First-principles data

Crystal & Space group & Case & Theory & Result \\
\hline
Mg₁₅O₁₆Zn & P4/mmm, no. 123 & - & r2SCAN & C_v(50 K) 19 J/(mol K); C_v(100 K) 138 J/(mol K); C_v(200 K) 432 J/(mol K); C_v(298 K) 592 J/(mol K); C_v(600 K) 736 J/(mol K); C_v(1000 K) 774 J/(mol K) \\
CoO₆PtRu & P3̄1c, no. 163 & - & r²SCAN+U & 50 K vibrational entropy 9.0 J/(mol K); 100 K vibrational entropy 36.9 J/(mol K); 200 K vibrational entropy 101.7 J/(mol K); 298 K vibrational entropy 162.0 J/(mol K); 600 K vibrational entropy 295.2 J/(mol K); 1000 K vibrational entropy 404.1 J/(mol K) \\
Ba3Si2B6O16 & P-1 & - & r2SCAN & C_v(50 K) 68 J/(mol K); C_v(100 K) 154 J/(mol K); C_v(200 K) 289 J/(mol K); C_v(298 K) 392 J/(mol K); C_v(600 K) 559 J/(mol K); C_v(1000 K) 626 J/(mol K) \\
Co₃CuNi₁₂ & P4/mmm, no. 123 & - & r2SCAN & distance to the convex hull 26 meV per atom; cohesive energy 4.60 eV atom⁻¹; D(E_F) 0.90 per eV per atom; bare Sommerfeld coefficient 33.8 mJ/(mol K²); crystal density 9.22 g/cm3 \\
Gd2Pd2In & P4/mbm & - & r2SCAN & distance to the convex hull 0.0 meV per atom; cohesive energy 4.60 eV atom⁻¹; D(E_F) 0.51 per eV per atom; bare Sommerfeld coefficient 5.95 mJ/(mol K²); crystal density 9.50 g/cm3 \\
La2Cu2Al3 & C2/m & - & r2SCAN & distance to the convex hull 33 meV per atom; cohesive energy 4.19 eV atom⁻¹; D(E_F) 0.53 per eV per atom; bare Sommerfeld coefficient 8.82 mJ/(mol K²); crystal density 5.56 g/cm3 \\
BaO₃Pd & Pm3̄m, no. 221 & - & PBEsol+DMFT & electronic specific heat coefficient 3.270 mJ/(mol K²) \\
Br₃Sr & Pmmn, no. 59 & - & r²SCAN+rVV10 & distance to the convex hull 33 meV per atom; cohesive energy 3.38 eV atom⁻¹; D(E_F) 0.11 per eV per atom; bare Sommerfeld coefficient 1.04 mJ/(mol K²); crystal density 4.24 g/cm3 \\
CoVO4 & C2/m & - & r²SCAN+U & C_v(50 K) 6.6 J/(mol K); C_v(100 K) 29.4 J/(mol K); C_v(200 K) 74.4 J/(mol K); C_v(298 K) 102.0 J/(mol K); C_v(600 K) 133.2 J/(mol K); C_v(1000 K) 143.4 J/(mol K) \\
AuHfN & Pmmn, no. 59 & - & r2SCAN & distance to the convex hull 39 meV per atom; cohesive energy 6.10 eV atom⁻¹; D(E_F) 0.15 per eV per atom; bare Sommerfeld coefficient 1.08 mJ/(mol K²); crystal density 13.51 g/cm3; SOC-corrected formation energy -1.251 eV atom⁻¹ \\
Co2Pd2Pt5 & P-1 & - & r2SCAN & distance to the convex hull 55 meV per atom; cohesive energy 5.19 eV atom⁻¹; D(E_F) 0.83 per eV per atom; bare Sommerfeld coefficient 17.55 mJ/(mol K²); crystal density 16.64 g/cm3; SOC-corrected formation energy -0.061 eV atom⁻¹ \\
GaNbTi₂ & P4/mmm, no. 123 & - & r2SCAN & distance to the convex hull 40 meV per atom; cohesive energy 4.98 eV atom⁻¹; D(E_F) 1.08 per eV per atom; bare Sommerfeld coefficient 10.20 mJ/(mol K²); crystal density 6.54 g/cm3 \\
YAl2N3 & Cmc21 & - & r2SCAN & C_v(50 K) 10.2 J/(mol K); C_v(100 K) 30.6 J/(mol K); C_v(200 K) 72.6 J/(mol K); C_v(298 K) 100.8 J/(mol K); C_v(600 K) 133.8 J/(mol K); C_v(1000 K) 143.4 J/(mol K) \\
O₄SiV₂ & Imma, no. 74 & - & harmonic phonons (r²SCAN, with PBEsol+U's Born charges) & ratio of the frequencies just above and just below the lowest phonon gap in r2SCAN (1 for a gapless spectrum) 1.16; DFT-r2SCAN zero point energy 82.6 meV per atom; lattice vibrational entropy (r2SCAN, T = 298 K) 101.5 J/(mol K); r²SCAN-calculated harmonic lattice heat capacity C_v at 298 K 120.4 J/(mol K) \\
O₈Ru₃Zr & Immm, no. 71 & keeping the TiRu₃O₈ lattice & PBEsol+DMFT & electronic specific heat coefficient 56.42 mJ/(mol K²) \\
In₃La₂SnTe₆ & C2/m, no. 12 & - & r²SCAN+rVV10 & distance to the convex hull 118 meV per atom; cohesive energy 3.79 eV atom⁻¹; D(E_F) 0.38 per eV per atom; bare Sommerfeld coefficient 10.7 mJ/(mol K²); crystal density 6.08 g/cm3; SOC-corrected formation energy -0.880 eV atom⁻¹ \\